Ba2AgGe (P21/m) by r2SCAN meta-GGA => 5p orbital population per Ba atom (occupied states) 6.0, DOS-weighted average of E − EF over occupied Ba 5p states -14.15 eV, 4d orbital population per Ag atom (occupied states) 9.9, DOS-weighted average of E − EF over occupied Ag 4d states -4.88 eV, 4s orbital population per Ge atom (occupied states) 1.8, DOS-weighted average of E − EF over occupied Ge 4s states -7.79 eV
monoclinic Ba5 La1 (#8) by r2SCAN meta-GGA => 5p orbital population per Ba atom (occupied states) 6.0, DOS-weighted average of E − EF over occupied Ba 5p states -14.58 eV, 5d orbital population per La atom (occupied states) 2.6, DOS-weighted average of E − EF over occupied La 5d states -0.68 eV, 4f orbital population per La atom (occupied states) 0.1, DOS-weighted average of E − EF over occupied La 4f states -0.60 eV